First-principles data

WOBrCl3 (P1, No. 1) was studied in r2SCAN+rVV10, where its volume of the unit cell equals 286.6 Å³ and its number of atoms in the cell equals 12.